Simulation summary

La2MgTiO6 in No. 14 was studied in HSE06, where its volume of the unit cell equals 242.8 Å³ and its number of formula units Z equals 2.
Nd4Fe16B3C in P-6m2 was studied in PBE, where its volume of the unit cell (24 atoms) equals 320.4 Å³.
SnSe2 in No. 205 was studied in revPBE+D3(BJ), where its volume of the unit cell equals 292.9 Å³ and its number of atoms in the cell equals 12.
Within r2SCAN+SOC, Nb2GaAl3 in R-3m is found to have a volume of the unit cell (hexagonal axes) of 280.7 Å³ and a number of atoms in the cell of 18.
Within PET-OMat-S (machine-learned potential), Pd2In7Sn3 in P3m1 is found to have a volume of the unit cell (Z = 1) of 315.5 Å³.
Within PBEsol, Fe5Co4Pd in No. 123 is found to have a volume of the unit cell (10 atoms) of 114.3 Å³.
Within r2SCANh, Ag40AlSb7S32 in No. 8 is found to have a volume of the unit cell of 3426 Å³ and a number of atoms in the cell of 160.
Within r²SCAN, HfInH in No. 187 is found to have a volume of the unit cell of 47.25 Å³ and a number of formula units Z of 1.